A beryllium-on-molybdenum substitution (BeMo) in 2H-MoS₂ [P6₃/mmc] was studied in r²SCAN+rVV10 with HSE06 band edges (remark: further charges may be stable), where its trap level E_t − E_v (0/-) equals 0.43 eV, its trap depth E_c − E_t (0/-) equals 1.04 eV, its trap level E_t − E_v (-/2-) equals 1.14 eV and its trap depth E_c − E_t (-/2-) equals 0.33 eV.

Within DD-RSH-CAM, a niobium-on-molybdenum substitution (NbMo) in orthorhombic Lu₂Mo₃O₁₂ (site 8d at 0.14 0.39 0.38) is found to have a trap level E_t − E_v (2+/+) of 2.87 eV, a trap depth E_c − E_t (2+/+) of 5.07 eV, a trap level E_t − E_v (+/0) of 3.24 eV, a trap depth E_c − E_t (+/0) of 4.69 eV, a trap level E_t − E_v (0/-) of 3.44 eV and a trap depth E_c − E_t (0/-) of 4.49 eV.

Within r²SCAN with HSE06 band edges, O vacancy in Mg3Al14O24 [Cm] (site 2a at 0.27 0 0.63) (remark: further charges may be stable) is found to have a trap level E_t − E_v (2+/+) of 2.89 eV, a trap depth E_c − E_t (2+/+) of 3.54 eV, a trap level E_t − E_v (+/0) of 3.81 eV and a trap depth E_c − E_t (+/0) of 2.63 eV.

Hydrogen at an interstitial site (Hᵢ) in wolframite-type InVO₄ was studied in DFT-HSE06, where its trap level E_t − E_v (+/0) equals 1.94 eV and its trap depth E_c − E_t (+/0) equals 1.10 eV.

Within r²SCAN+rVV10 with HSE06 band edges, an antimony vacancy (VSb) in orthorhombic Ba₂ZnSb₂ [Ibam] (remark: further charges may be stable) is found to have a trap level E_t − E_v (+/0) of 0.77 eV and a trap depth E_c − E_t (+/0) of 0.03 eV.

The lanthanum self-interstitial (Laᵢ) in orthorhombic La₃GaO₆ [Cmc2₁] was studied in r²SCAN with HSE06 band edges, where its trap level E_t − E_v (3+/+) equals 2.96 eV and its trap depth E_c − E_t (3+/+) equals 2.52 eV.

Within DD-RSH-CAM, a bromine-on-sulfur substitution (BrS) in monoclinic Al₄(P₂S₆)₃ [C2] (site 4c at 0.08 0.02 0.76) is found to have a trap level E_t − E_v (+/0) of 2.25 eV, a trap depth E_c − E_t (+/0) of 1.45 eV, a trap level E_t − E_v (0/-) of 2.27 eV and a trap depth E_c − E_t (0/-) of 1.44 eV.

V on Ga's site in In3GaP4 [P-43m] was studied in r²SCAN with HSE06 band edges, where its trap level E_t − E_v (+/0) equals 0.07 eV, its trap depth E_c − E_t (+/0) equals 1.50 eV, its trap level E_t − E_v (0/-) equals 1.56 eV and its trap depth E_c − E_t (0/-) equals 0.01 eV.